Within DFT (r2SCAN), GaNi2La2 (space group #127) (remark: elastically unstable) is found to have a single-crystal elastic constant C11 of 41.1 GPa, a single-crystal elastic constant C12 of 96.7 GPa, a single-crystal elastic constant C13 of 58.3 GPa, a single-crystal elastic constant C33 of 109 GPa, a single-crystal elastic constant C44 of 35.5 GPa and a single-crystal elastic constant C66 of 34.0 GPa. R-3c NdAlO3(10-14) on P3221 SiO2(10-10) was studied in r2SCAN+rVV10, where its minimum distance across the interface d_min equals 1.59 angstrom. Within DFT (r2SCAN), P2Se2O9 (space group #9) is found to have a shear modulus G of 43.1 GPa, a Young's modulus (Y) of 105 GPa, a Poisson ratio of 0.22, a density of 3.89 g/cm^3, a bulk modulus B of 59.2 GPa and a universal anisotropy index A^U of 0.59. AuAgBa4O6 (space group #63) was studied in DFT (r2SCAN), where its Au–O nearest-neighbor distance equals 2.00 angstrom, its Ag–O nearest-neighbor distance equals 2.12 angstrom and its Ba–O nearest-neighbor distance equals 2.58 angstrom. AcO2H (space group #4) was studied in DFT (r2SCAN), where its average net Bader charge per Ac atom equals 2.28 e, its average net Bader charge per O atom equals -1.41 e and its average net Bader charge per H atom equals 0.55 e. Within HSE06 with spin–orbit coupling, electrons in the conduction band of CuBiP2Se6 (space group #148) is found to have a Seebeck coefficient α for a doping density of 1e+18/cm³ at 300 K of -442 μV/K, a Seebeck coefficient α for a doping density of 1e+19/cm³ at 300 K of -265 μV/K, a Seebeck coefficient α for a doping density of 1e+20/cm³ at 300 K of -151 μV/K and a Seebeck coefficient α for a doping density of 1e+21/cm³ at 300 K of -38 μV/K. Within r2SCAN+rVV10 with HSE06 band edges, Si incorporated on the Ga sublattice (Si_Ga) in ordered In0.875Ga0.125P (space group #216) is found to have a (0/1+) level relative to the valence band maximum of 1.40 eV and a (0/1+) level's depth below the conduction band minimum of 0.01 eV. Within r2SCAN+rVV10, Bi3P (space group #160) is found to have an optical reflectivity R at 450 nm of 75 %, an optical reflectivity R at 550 nm of 73 %, an optical reflectivity R at 633 nm of 68 % and an optical reflectivity R at 650 nm of 67 %. A neutral Zr vacancy in Sr4Hf3ZrO12 (space group P-1) (Zr-rich) was studied in DFT (r2SCAN), where its formation enthalpy equals 16.4 eV. When SiC (21R) is measured, the band gap is 2.85 eV (4 K, indirect, exciton energy gap (exciton binding energy not added)). SiC (space group #187) was studied in hybrid DFT (HSE06), where its computed band gap equals 2.6 eV. GaZn3GdBaO7 (space group #186) was studied in r2SCAN shifted to the HSE06 gap, where its energy at which direct absorption first reaches 1 per micrometre equals 3.95 eV, its computed onset energy in excess of the band gap E_g equals 0.07 eV, its energy at which direct absorption first reaches 10 per micrometre equals 5.04 eV, its optical absorption coefficient for vertical transitions at a wavelength of 589 nm equals 0.00 per μm and its ideal solar conversion efficiency of a 0.5 micron thick PV cell without phonon-assisted absorption equals 0.1 %. In2Au6La (space group #71) was studied in DFT (r2SCAN), where its V/N equals 22 Å³/atom. Within hybrid DFT (HSE06), AuSbTeO6 (space group #163) is found to have a computed smallest direct band-gap energy E_g,dir of 0.48 eV, a computed band gap with SOC of 0.25 eV and a computed direct band gap with SOC of 0.25 eV. ZnPt2Fe (space group #47) (spins parallel) was studied in optPBE-vdW, where its net magnetic moment μ equals 0.9 Bohr magnetons per atom. AcGaP2O8 (space group #147) was studied in DFT (r2SCAN), where its computed direct band gap with SOC equals 6.37 eV. A Dy-site vacancy (V_Dy) in DyRbS2 (space group #166) was studied in r2SCAN+rVV10 with HSE06 band edges (remark: further charges may be stable; 4f levels left out), where its (1+/3+) level relative to the valence band maximum equals 0.39 eV, its (1+/3+) level's depth below the conduction band minimum equals 2.80 eV, its (3-/2-) level relative to the valence band maximum equals 1.60 eV and its (3-/2-) level's depth below the conduction band minimum equals 1.60 eV. The (105) face of Al4La5Br4 (space group #140) (Br-terminated, with Br (out of AlBr), La (out of La3Al2), La, AlBr, Br, La2Al2 (out of La3Al2), Br, La, AlBr, Al (out of AlBr), La and La3Al2 beneath) was studied in r2SCAN+rVV10, where its direction-averaged surface stress (tensile positive) equals 0.6 N/m. Within r2SCAN+rVV10, ScNa2Cl5 (space group #63) is found to have an average net Bader charge per Na atom of 0.89 e, an average net Bader charge per Sc atom of 2.03 e and an average net Bader charge per Cl atom of -0.76 e. Within DFT (r2SCAN), ZnAg (space group #141) is found to have a maximum ρλ over the transport axes of 16.6 ×10⁻¹⁶ Ω m². Pt2Ag8Au (space group C2/m) was studied in DFT (r2SCAN), where its minimum Pt–Pt interatomic distance equals 2.81 angstrom, its Pt–Ag nearest-neighbor distance equals 2.82 angstrom, its minimum Ag–Ag interatomic distance equals 2.84 angstrom and its Ag–Au nearest-neighbor distance equals 2.88 angstrom. VMgN2 (space group #166) (spins alternating (10-11) planes) was studied in hybrid DFT (HSE06), where its net magnetic moment μ equals 0.0 Bohr magnetons per atom. Within DFT-PBEsol, the (103) face of Cr2ThGe2 (space group #139) is found to have a vacuum work function of 4.2 eV. The (001) face of Zn2CuP2O8 (space group #2) (18.4 Å film) was studied in r2SCAN+D3(BJ), where its net magnetic moment μ equals 0.1 Bohr magnetons per atom. Within r2SCAN with spin–orbit coupling, holes in Cu2SiSeS2 (space group Imm2) (remark: The undoped crystal's own electrons and holes change the coefficient by 10 μV/K or more up to 10¹⁹ per cm³ at 600 K and up to 10²⁰ at 900 K, and the second set's often at heavier doping and lower temperature too. Those values, of which some even have their sign reversed, hang on the gap, and on giving electrons and holes the same relaxation time. r2SCAN usually makes a gap too narrow. HSE06 gives these bands a gap of 1.26 eV) is found to have a peak τ-scaled power factor σS²/τ at 300 K of 11 ×10¹⁰ W/(m K² s), a peak τ-scaled power factor σS²/τ at 600 K of 20 ×10¹⁰ W/(m K² s) and a peak τ-scaled power factor σS²/τ at 900 K of 29 ×10¹⁰ W/(m K² s). C11H18N2O2 (space group #2) was studied in hybrid DFT (HSE06), where its computed band gap equals 5.9 eV. V6Fe4Ca3O24 (space group #2) was studied in r2SCAN+U, where its 3d orbital population per Fe atom (occupied states) equals 5.6, its iron 3d band centre (filled states only, valence band top at zero) equals -5.55 eV, its 3d orbital population per V atom (occupied states) equals 2.9, its vanadium 3d band centre (filled states only, valence band top at zero) equals -3.06 eV, its 2p orbital population per O atom (occupied states) equals 4.9 and its oxygen 2p band centre (filled states only, valence band top at zero) equals -2.15 eV. Cu2BaO3 (space group #65) was studied in PBEsol+DMFT, where its largest persistent d-electron local moment in the paramagnet equals 0.788 μ_B and its maximum equal-time d-shell moment equals 0.920 μ_B. Ga3AgAs2Se2 (space group #115) (at 600 K) was studied in DFT (r2SCAN), where its median mean free path of heat carriers equals 5.0 nm, its κ-weighted median phonon speed equals 1.7 km/s and its median lifetime of the phonons responsible for heat conduction equals 3.0 ps. Within DFT (r2SCAN), CuCa2O2Br (space group #166) is found to have a mean Ca Bader volume of 13.0 Å^3, a mean Cu Bader volume of 21.5 Å^3, a mean O Bader volume of 16.6 Å^3 and a mean Br Bader volume of 33.1 Å^3. Within r2SCAN+rVV10, AlSiSe3 (space group #162) is found to have a shear modulus G of 21 GPa and a Young's modulus (Y) of 53 GPa. Within DFT-PBEsol, ordered Sc0.5Ga0.5N (space group #166) is found to have a lowest q = 0 optical phonon frequency ν_opt (minus sign if imaginary) of 137.0 cm⁻¹, a direction-averaged lattice contribution to the thermal conductivity at 300 K of 10.77 W/m·K, a lattice contribution to the thermal conductivity normal to the c axis at 300 K of 11.49 W/m·K, a c-axis κ_lat at 300 K of 9.319 W/m·K and a mean κ_lat of the monoisotopic crystal at T = 300 K of 10.83 W/m·K. Within r2SCAN+rVV10, FeNaS2 (space group #12) (remark: elastically unstable) is found to have a single-crystal elastic constant C11 of 42.2 GPa, a single-crystal elastic constant C12 of 7.9 GPa, a single-crystal elastic constant C13 of 13.9 GPa, a single-crystal elastic constant C22 of 71.6 GPa, a single-crystal elastic constant C23 of 8.8 GPa and a single-crystal elastic constant C33 of 30.2 GPa.